Si3CSn2 [I-4m2, no. 119]; PET-OMAD-S (machine-learned potential); unit cell volume 240.9 Å³; number of atoms in the cell 12
NbW2Mo [Fm-3m]; GGA-PBEsol; unit cell volume 255.2 Å³; number of atoms in the cell 16; volume per atom 15.95 Å³